Cs2TlAlF6 (space group Fm-3m) was studied in DFT-r2SCAN, where its 3p orbital population per Al atom (occupied states) equals 0.5, its DOS-weighted average of E − E_VBM over occupied Al 3p states equals -3.68 eV, its 2p orbital population per F atom (occupied states) equals 5.7 and its DOS-weighted average of E − E_VBM over occupied F 2p states equals -2.20 eV.
Os2Al3 (space group I4/mmm) was studied in DFT-r2SCAN, where its 5d orbital population per Os atom (occupied states) equals 7.4, its osmium 5d band centre (filled states only, Fermi level at zero) equals -2.45 eV, its 3p orbital population per Al atom (occupied states) equals 2.1 and its aluminum 3p band centre (filled states only, Fermi level at zero) equals -4.27 eV.
Within DFT-r2SCAN, SmSF (space group P4/nmm) is found to have a 5d orbital population per Sm atom (occupied states) of 1.5, a DOS-weighted average of E − E_VBM over occupied Sm 5d states of -3.76 eV, a 3p orbital population per S atom (occupied states) of 4.7, a DOS-weighted average of E − E_VBM over occupied S 3p states of -1.70 eV, a 2p orbital population per F atom (occupied states) of 5.6 and a DOS-weighted average of E − E_VBM over occupied F 2p states of -5.68 eV.
Within DFT-r2SCAN, Ce2PO2 (space group P-3m1) is found to have a 5d orbital population per Ce atom (occupied states) of 1.6, a cerium 5d band centre (filled states only, Fermi level at zero) of -3.95 eV, a 4f orbital population per Ce atom (occupied states) of 1.1, a cerium 4f band centre (filled states only, Fermi level at zero) of -1.14 eV, a 3p orbital population per P atom (occupied states) of 3.8 and a phosphorus 3p band centre (filled states only, Fermi level at zero) of -1.75 eV.
Sb4Se3S3 (space group Pmc21) was studied in r2SCAN+rVV10, where its 5s orbital population per Sb atom (occupied states) equals 1.9, its DOS-weighted average of E − E_VBM over occupied Sb 5s states equals -8.21 eV, its 5p orbital population per Sb atom (occupied states) equals 2.4, its 4p orbital population per Se atom (occupied states) equals 4.5, its DOS-weighted average of E − E_VBM over occupied Se 4p states equals -2.46 eV and its 3p orbital population per S atom (occupied states) equals 4.6.
Within DFT-r2SCAN, FeNi2AuN (space group P4/mmm) is found to have a 2p orbital population per N atom (occupied states) of 4.4 and a nitrogen 2p band centre (filled states only, Fermi level at zero) of -6.31 eV.
Within r2SCAN+rVV10, Ba6Sb2PCl3 (space group C2/m) is found to have a 3p orbital population per P atom (occupied states) of 5.0, a DOS-weighted average of E − E_VBM over occupied P 3p states of -0.72 eV, a 3p orbital population per Cl atom (occupied states) of 5.8 and a DOS-weighted average of E − E_VBM over occupied Cl 3p states of -4.78 eV.
Within DFT-r2SCAN, TlGaP4O12 (space group C2/m) is found to have a 4p orbital population per Ga atom (occupied states) of 0.8, a DOS-weighted average of E − E_VBM over occupied Ga 4p states of -5.90 eV, a 3p orbital population per P atom (occupied states) of 1.1, a DOS-weighted average of E − E_VBM over occupied P 3p states of -6.14 eV, a 2p orbital population per O atom (occupied states) of 4.9 and a DOS-weighted average of E − E_VBM over occupied O 2p states of -3.45 eV.
thallous selenide (space group P-3m1) was studied in r2SCAN+rVV10, where its 6s orbital population per Tl atom (occupied states) equals 1.7, its thallium 6s band centre (filled states only, Fermi level at zero) equals -5.97 eV, its 6p orbital population per Tl atom (occupied states) equals 1.2, its 4p orbital population per Se atom (occupied states) equals 4.5 and its selenium 4p band centre (filled states only, Fermi level at zero) equals -3.08 eV.
CaLaRh5As2 (space group P4/mmm) was studied in DFT-r2SCAN, where its 4s orbital population per As atom (occupied states) equals 1.6, its arsenic 4s band centre (filled states only, Fermi level at zero) equals -12.28 eV, its 4p orbital population per As atom (occupied states) equals 3.5 and its arsenic 4p band centre (filled states only, Fermi level at zero) equals -4.64 eV.
Zr5AlSn3 (space group P63/mcm) was studied in DFT-r2SCAN, where its 5p orbital population per Sn atom (occupied states) equals 2.9 and its tin 5p band centre (filled states only, Fermi level at zero) equals -2.55 eV.
Lu(CO3)(OH) (space group P212121) was studied in DFT-r2SCAN, where its 2p orbital population per C atom (occupied states) equals 1.4, its DOS-weighted average of E − E_VBM over occupied C 2p states equals -6.10 eV, its 2p orbital population per O atom (occupied states) equals 4.8 and its DOS-weighted average of E − E_VBM over occupied O 2p states equals -2.91 eV.
Within DFT-r2SCAN, LuCo4B4 (space group P42/nmc) is found to have a 5d orbital population per Lu atom (occupied states) of 2.2, a lutetium 5d band centre (filled states only, Fermi level at zero) of -4.07 eV, a 4f orbital population per Lu atom (occupied states) of 14, a lutetium 4f band centre (filled states only, Fermi level at zero) of -4.32 eV, a 3d orbital population per Co atom (occupied states) of 7.8 and a cobalt 3d band centre (filled states only, Fermi level at zero) of -2.50 eV.
Within DFT-r2SCAN, Mg2Rh12B7 (space group P-6) is found to have a 4d orbital population per Rh atom (occupied states) of 8.2, a rhodium 4d band centre (filled states only, Fermi level at zero) of -3.11 eV, a 2p orbital population per B atom (occupied states) of 2.4 and a boron 2p band centre (filled states only, Fermi level at zero) of -4.42 eV.
Sr2Rh3Sb4 (space group Fmmm) was studied in DFT-r2SCAN, where its 4d orbital population per Rh atom (occupied states) equals 8.5, its rhodium 4d band centre (filled states only, Fermi level at zero) equals -2.59 eV, its 5s orbital population per Sb atom (occupied states) equals 1.7, its antimony 5s band centre (filled states only, Fermi level at zero) equals -9.57 eV, its 5p orbital population per Sb atom (occupied states) equals 3.6 and its antimony 5p band centre (filled states only, Fermi level at zero) equals -3.21 eV.
Within r2SCAN+rVV10, C22H20Mn2N4O12P2 (space group P-1) is found to have a 2p orbital population per N atom (occupied states) of 3.4, a DOS-weighted average of E − E_VBM over occupied N 2p states of -5.37 eV, a 1s orbital population per H atom (occupied states) of 0.6, a DOS-weighted average of E − E_VBM over occupied H 1s states of -7.38 eV, a 3d orbital population per Mn atom (occupied states) of 5.2 and a DOS-weighted average of E − E_VBM over occupied Mn 3d states of -1.61 eV.
TlBaFe2Br8 (space group P1) was studied in r2SCAN+U+rVV10, where its 6s orbital population per Tl atom (occupied states) equals 2.0, its DOS-weighted average of E − E_VBM over occupied Tl 6s states equals -3.63 eV, its 6p orbital population per Tl atom (occupied states) equals 0.8, its 5p orbital population per Ba atom (occupied states) equals 6.0, its DOS-weighted average of E − E_VBM over occupied Ba 5p states equals -12.31 eV and its 3d orbital population per Fe atom (occupied states) equals 6.1.
NiIr (space group C2/m) was studied in DFT-r2SCAN, where its 3d orbital population per Ni atom (occupied states) equals 8.8, its nickel 3d band centre (filled states only, Fermi level at zero) equals -1.99 eV, its 5d orbital population per Ir atom (occupied states) equals 7.9 and its iridium 5d band centre (filled states only, Fermi level at zero) equals -4.00 eV.
Within DFT-r2SCAN, LaPd2GaGe (space group P4/nmm) is found to have a 5d orbital population per La atom (occupied states) of 2.0, a lanthanum 5d band centre (filled states only, Fermi level at zero) of -2.36 eV, a 4f orbital population per La atom (occupied states) of 0.2, a lanthanum 4f band centre (filled states only, Fermi level at zero) of -1.89 eV, a 4d orbital population per Pd atom (occupied states) of 9.2 and a palladium 4d band centre (filled states only, Fermi level at zero) of -3.48 eV.
Within DFT-r2SCAN, HfNb2C3 (space group P-3m1) is found to have a 5d orbital population per Hf atom (occupied states) of 2.8, a 4d orbital population per Nb atom (occupied states) of 3.8, a 2p orbital population per C atom (occupied states) of 3.3 and a carbon 2p band centre (filled states only, Fermi level at zero) of -4.14 eV.
Within DFT-r2SCAN, EuPd2Pt3 (space group P6/mmm) is found to have a 5d orbital population per Eu atom (occupied states) of 1.6, a europium 5d band centre (filled states only, Fermi level at zero) of -3.16 eV, a 4f orbital population per Eu atom (occupied states) of 6.8, a europium 4f band centre (filled states only, Fermi level at zero) of -0.31 eV, a 4d orbital population per Pd atom (occupied states) of 9.2 and a palladium 4d band centre (filled states only, Fermi level at zero) of -2.83 eV.
Hf2Pt9In (space group P4/mmm) was studied in DFT-r2SCAN, where its 5d orbital population per Hf atom (occupied states) equals 2.9, its hafnium 5d band centre (filled states only, Fermi level at zero) equals -3.89 eV, its 5d orbital population per Pt atom (occupied states) equals 9.0, its platinum 5d band centre (filled states only, Fermi level at zero) equals -3.51 eV, its 5s orbital population per In atom (occupied states) equals 1.2 and its indium 5s band centre (filled states only, Fermi level at zero) equals -6.31 eV.
Y2IrSb (space group Amm2) was studied in DFT-r2SCAN, where its 5p orbital population per Sb atom (occupied states) equals 3.8 and its antimony 5p band centre (filled states only, Fermi level at zero) equals -3.02 eV.
C14H22O8P2S2 (space group P-1) was studied in r2SCAN+rVV10, where its 2p orbital population per O atom (occupied states) equals 5.0, its DOS-weighted average of E − E_VBM over occupied O 2p states equals -3.73 eV, its 3p orbital population per S atom (occupied states) equals 2.7 and its DOS-weighted average of E − E_VBM over occupied S 3p states equals -4.46 eV.